Calculated properties

C12H2F8N2 (space group P2_1/c) / r2SCAN+rVV10 / mean Bader basin volume (C) 8.5 Å³ / mean Bader basin volume (H) 5.1 Å³ / mean Bader basin volume (N) 12.6 Å³ / mean Bader basin volume (F) 14.7 Å³
C20H20N2NiO10 (space group P-1) / r2SCAN+rVV10 / net moment 0.04 μB/atom